[EAM (force field)] CoCuAl2 intermetallic [P4/mmm]: cell volume (4 atoms) = 53.45 Å³
[MS-PBEl] YZr2Cu intermetallic [P4mm]: cell volume = 89.35 Å³, number of formula units Z = 1
[r2SCAN+rVV10] Ga3Se4 [P-43m]: cell volume = 176.9 Å³, number of atoms in the cell = 7, volume per atom = 25.27 Å³
[HSE06+D3] NbK4S2F3 [R3m]: cell volume (hexagonal axes) = 541.5 Å³, number of formula units Z = 3
[DFT-PBEsol] AgCuAlInS4 [I-4]: cell volume (16 atoms) = 331.8 Å³
[mBEEF] MoAgCu2 intermetallic [Pmm2]: cell volume = 55.99 Å³, number of formula units Z = 1
[DFT (LDA)] beta-Sn: cell volume (4 atoms) = 104.0 Å³, volume per atom = 25.99 Å³
[DFT (r2SCAN)] SrNi2Al9 [P6/mmm]: cell volume (12 atoms) = 209.5 Å³
[hybrid DFT (HSE06)] ZnNaAsO4 [I-4]: cell volume (Z = 2) = 213.4 Å³
[r2SCAN+rVV10] PtVS3Te [P3m1]: cell volume = 126.0 Å³, number of formula units Z = 1
[r2SCAN+rVV10] GeS [Cmcm]: cell volume = 160.4 Å³, number of formula units Z = 4
[MACE-MPA-0 (machine-learned potential)] Fe2IrRh6 [C2/m]: cell volume = 248.6 Å³, number of formula units Z = 2, volume per atom = 13.81 Å³
[DFT (r2SCAN)] TaPtSi (tantalum platinum silicide) [Pnma]: cell volume = 180.9 Å³, number of atoms in the cell = 12, volume per atom = 15.08 Å³
[DFT (r2SCAN)] Bi5SiS5 [C2/m]: cell volume (22 atoms) = 587.8 Å³, volume per atom = 26.72 Å³
[DFT (r2SCAN)] Ag4CuIr3S8O32 [P-1]: cell volume = 602.9 Å³, number of formula units Z = 1
[DFT (r2SCAN)] Sc4ZrN2 (scandium zirconium nitride) [R3m]: cell volume (hexagonal axes, Z = 3) = 355.9 Å³, volume per atom = 16.95 Å³
[HSE12s] Fe3Mn2PdNi6 intermetallic [Pmm2] (remark: doubtful: the cell isn't fully relaxed): cell volume (Z = 1) = 166.5 Å³, volume per atom = 13.87 Å³
[PBE0] ZnLi2Cl2Br2 [Cmmm]: cell volume (Z = 2) = 295.6 Å³
[DFT-PBEsol] Ti2HfC (titanium hafnium carbide) [P63/mmc]: cell volume = 119.2 Å³, number of formula units Z = 2
[MACE-MPA-0 (machine-learned potential)] HfGe3O8 [P2/m]: cell volume (Z = 1) = 125.1 Å³
[rev-vdW-DF2] Sn3Nb3C4Ge2 [P3m1]: cell volume (Z = 1) = 219.0 Å³
[PET-OMat-S (machine-learned potential)] Ti8N5 (titanium nitride) [P-4m2]: cell volume = 152.0 Å³, number of atoms in the cell = 13, volume per atom = 11.70 Å³
[DFT (r2SCAN)] CoGaGe2 [P4/nmm]: cell volume (Z = 2) = 126.1 Å³
[PET-MAD-S 1.6 (machine-learned potential)] ordered Sn0.75Ge0.25O2 [I-42m]: cell volume = 260.6 Å³, number of atoms in the cell = 24
[BEEF-vdW] ZnSr2SeO6 [Fm-3m]: cell volume = 489.3 Å³, number of formula units Z = 4
[DFT (r2SCAN)] Pd2Sb (palladium antimonide) [I4/mmm]: cell volume (6 atoms) = 103.9 Å³
[DFT (r2SCAN)] Ir2Ga3 intermetallic [P-4c2]: cell volume (20 atoms) = 310.6 Å³
[r2SCAN+rVV10] C16H11ClO [P1]: cell volume (29 atoms) = 284.8 Å³, volume per atom = 9.821 Å³
[DFT (r2SCAN)] RbAuI3 (rubidium gold iodide) [C2/m]: cell volume = 843.6 Å³, number of atoms in the cell = 20, volume per atom = 42.18 Å³
[PET-OMat-S (machine-learned potential)] Zn2AlBiO6 (zinc aluminum bismuth oxide) [R3]: cell volume (hexagonal axes, 30 atoms) = 340.6 Å³, volume per atom = 11.35 Å³
[DFT (r2SCAN)] SrNb2 intermetallic [I4/mmm]: cell volume = 538.4 Å³, number of atoms in the cell = 18
[DFT-PBEsol] ZnWO4 (zinc tungsten oxide) [P-1] (remark: doubtful: it relaxed to a cell whose proportions differ from the given one's by over 8%): cell volume = 131.6 Å³, number of formula units Z = 2, volume per atom = 10.97 Å³